Simulation summary

r2SCAN+D3(BJ)-ATM predicts that LaNbO4 [Cmc2_1] (remark: doubtful: it includes the strain energy of another functional's geometry) has a formation energy of -3.41 eV/atom.